Computed values

Formula  Space group  Method  Result
tetragonal zirconia-structured HfO2(101)/Sc(0001) interface  -  r2SCAN+rVV10 with HSE06 band edges  Schottky barrier height for electrons 1.40 eV
CdI2-type titanium(II) chloride  -  r2SCAN+U+rVV10  mean atomic spin moment of titanium including its induced spin density 2 Bohr magnetons
MnNi4  Immm  r2SCAN meta-GGA  σ_abs/V for a small spherical nanoparticle in water at λ = 400–700 nm 14 μm²/μm³; σ_abs/V for a small spherical nanoparticle in water at λ = 700–1350 nm 4.2 μm²/μm³
Hf2O(AsO4)2  C2/m  r2SCAN shifted to the HSE06 gap  refractive index (589 nm, 10° from c) 1.79; refractive index at 589 nm for light polarized along b 1.82; refractive index (589 nm, nearly ⊥ bc plane) 1.82
LaEu2Rh  Cmcm  r2SCAN meta-GGA  calculated bandgap 0.00 eV
C7H11MnN2O4P  P21  r2SCAN+rVV10 shifted to the HSE06 gap  static refractive index n(0) 1.67; high-frequency dielectric constant 2.79; refractive index at 589 nm 1.69; long-wavelength birefringence 0.068; Δn(589 nm) 0.075; Abbe number 38
AlB2-type niobium diboride  P6/mmm  DFT (PBEsol)  lowest zone-center optical phonon frequency (negative if imaginary) 434.4 cm^-1
Ca2Co5C4  Fmmm  r2SCAN+SOC  spin magnetisation 0.08 T